DFT results

Compound	Symmetry	Functional	Film's extinction coefficient k at 365 nm	Film's refractive index n at 365 nm
calcium thorium germanide Ca3ThGe4	Pmm2	r2SCAN, with independent particles	2.62	2.79